First-principles data

* V₂CoPd₉ [P4/mmm]: r²SCAN formation energy relative to the convex hull 23 meV/atom, atomisation energy per atom 4.44 eV atom⁻¹, DOS at EF 0.95 per eV per atom, γ_bare 26.9 mJ/(mol K²), crystal density 10.7 g cm⁻³
* Hf₂MnCo [P4/mmm]: r²SCAN formation energy relative to the convex hull 97 meV/atom, atomisation energy per atom 5.35 eV atom⁻¹, DOS at EF 0.57 per eV per atom, γ_bare 5.40 mJ/(mol K²), crystal density 12.56 g cm⁻³, formation energy with SOC -0.193 eV atom⁻¹